Calculated properties

According to DFT (PBE), cubic Y4VGa12 (space group Im-3m, #229) has a volume of the conventional unit cell (Z = 2) of 649.4 Å³.
At the r²SCAN+rVV10 level, CaF2-type PtGa2 shows a volume of the unit cell (Z = 4) of 206.8 Å³.